DFT results

We ran DFT (r2SCAN) on the (210) Nb4NiSi surface in P4/mcc, No. 124 (no spin) and found that its γ_surf is 2.80 J m-2. When cubic perovskite SrFeO3 in Pm-3m (-3% biaxial strain in the (110) plane) is calculated with PBEsol+DMFT, the largest persistent d-electron local moment in the paramagnet is 3.633 Bohr magnetons and the highest instantaneous on-site magnetic moment of the d electrons is 3.808 Bohr magnetons. We ran DFT (r2SCAN) on TaPd4Pt in C2/m, No. 12 and found that its ħω_p (intraband, unscreened) is 4.51 eV, its lowest principal unscreened plasma frequency is 4.20 eV, its position of the lowest plasmon resonance is 22.77 eV, its absorptance averaged over the solar spectrum in the opaque limit is 37 %, its daylight transmittance of a 10 nm film is 15 % and its hyperbolic bandwidth is 0.00 eV. We ran DFT (PBEsol) on sulfur replacing arsenic (site 1 of 2) in Al3PAsSb in P3m1, No. 156 (1 in 8) and found that its energy of substitution is -0.05 eV.